Calculated properties

film of HfRu(110) (Pm3̄m) on RbLuO₂(0001) (R3̄m) | r²SCAN+rVV10 (remark: this method failed a lab check: work of separation) | W_sep: 0.417 J/m²
Y3Co6Ga2 [Im-3m] | r2SCAN | electron count per formula unit in the interstitial region: 0.26
Ga₂TeSeS [Cc] | r²SCAN+rVV10 | electric field gradient Vzz at Te: -52.1 ×10²¹ V/m² | Te quadrupolar asymmetry parameter ηQ: 0.39 | electric field gradient Vzz at Se: -20.3 ×10²¹ V/m² | Se quadrupolar asymmetry parameter ηQ: 0.23 | electric field gradient Vzz at S: -10.7 ×10²¹ V/m² | S quadrupolar asymmetry parameter ηQ: 0.26
BiTiO3Cl [C2/m] | r²SCAN+rVV10 shifted to the HSE06 gap | threshold energy for direct absorption of 1 per micrometer: 4.07 eV | computed energy difference ΔE (absorption onset minus band gap): 0.29 eV | threshold energy for direct absorption of 10 per micrometer: 4.31 eV | α_dir(589 nm): 0.00 per μm | photovoltaic efficiency limit of a 0.5 μm film from direct optical transitions: 0.0 %
BaMgPt₂O₆ [P6₃/mcm] | HSE06 | computed smallest direct gap: 4.06 eV
Mg2Ge3O8 [C2/m] | HSE06 | computed Eg: 5.32 eV
Gd₇YO₁₂ [I2₁2₁2₁] | r2SCAN | 5d orbital population per Gd atom (occupied states): 1.2 | band center ε_5d − E_VBM of occupied Gd states: -2.11 eV | 4f orbital population per Gd atom (occupied states): 7.1 | band center ε_4f − E_VBM of occupied Gd states: -1.96 eV | 4d orbital population per Y atom (occupied states): 1.2 | band center ε_4d − E_VBM of occupied Y states: -2.07 eV
TlInCl₂ [Amm2] | r²SCAN+rVV10 shifted to the HSE06 gap | computed energy difference ΔE (absorption onset minus band gap): 0.23 eV | threshold energy for direct absorption of 10 per micrometer: 3.16 eV | α_dir(589 nm): 0.00 per μm | photovoltaic efficiency limit of a 0.5 μm film from direct optical transitions: 15.1 %